- NbIr2 (space group C2/m, no. 12): LDA volume of the conventional unit cell 177.9 Å³, number of atoms in the cell 12
- B2 RhBe: r²SCAN volume of the conventional unit cell (Z = 1) 21.12 Å³
- MgScCu2 (space group P63/mmc): LDA volume of the conventional unit cell (8 atoms) 124.5 Å³, volume per atom 15.56 Å³
- Ti6CoS2 (space group P-62m, no. 189): r²SCAN volume of the conventional unit cell 129.3 Å³, number of atoms in the cell 9, volume per atom 14.36 Å³